* Zr<sub>2</sub>Ca<sub>3</sub>O<sub>7</sub> [I4/mmm]: SevenNet-l3i5 (machine-learned potential) unit cell volume 351.6 Å³, number of atoms in the cell 24, volume per atom 14.65 Å³
* In<sub>3</sub>P<sub>2</sub>As [Imm2]: MACE-MPA-0 (machine-learned potential) unit cell volume (12 atoms) 330.8 Å³
* PtK<sub>2</sub>C<sub>2</sub> [P-3m1]: PBE conventional cell volume (Z = 1) 123.0 Å³
* Os<sub>2</sub>Nb<sub>2</sub>La [I4/mmm]: PBEsol unit cell volume (Z = 2) 205.9 Å³
* Na2PdCl4 [P4/mmm]: r2SCAN unit cell volume (7 atoms) 167.7 Å³
* W: TM cell volume V 31.76 Å³, number of atoms in the cell 2, volume per atom 15.88 Å³
* HfAl<sub>2</sub>N<sub>2</sub> [C2/m]: BEEF-vdW conventional cell volume 115.4 Å³, number of formula units Z 2
* anti-Ruddlesden–Popper Ca<sub>4</sub>As<sub>2</sub>O: r²SCAN+rVV10 unit-cell volume 313.0 Å³, number of atoms in the cell 14
* HgMgLi<sub>2</sub> [Fm-3m]: PBEsol unit cell volume 265.8 Å³, number of atoms in the cell 16
* NiPdSi<sub>2</sub> [Pmn2<sub>1</sub>]: PET-OMat-S (machine-learned potential) cell volume (8 atoms) 109.1 Å³, volume per atom 13.64 Å³
* Co6Rh [C2/m]: PBEsol unit cell volume (14 atoms) 154.9 Å³, volume per atom 11.06 Å³
* ZrPbO<sub>3</sub> [Amm2]: PBEsol unit-cell volume (10 atoms) 144.6 Å³